DFT results

Formula & Space group & Functional & Remark & Result \\
\hline
FePd3Sb4Sc4 & P-43m & r2SCAN+rVV10 & - & volume of the unit cell (Z = 1) 248.9 Å³; volume per atom 20.74 Å³ \\
Ag2CuMo2 & I4mm & EAM (force field) & doubtful: it relaxed to a cell whose proportions differ from the given one's by over 8% & unit cell volume (Z = 2) 164.4 Å³; volume per atom 16.44 Å³ \\
C3TaTi2 & Immm & DFT (PBEsol) & - & unit cell volume 123.4 Å³; number of formula units Z 2; volume per atom 10.29 Å³ \\
Ag8Ca3 & Im-3m & r2SCAN meta-GGA & - & cell volume 975.9 Å³; number of atoms in the cell 44 \\